compound, space group, method, remark, NaI–CsI mixing energy (Fm-3m endmembers as reference) [meV per atom]
ordered Cs0.75Na0.25I, "Pm-3m, No. 221", PBEsol, doubtful: the cell and its end members may not have kept one structure, 66.83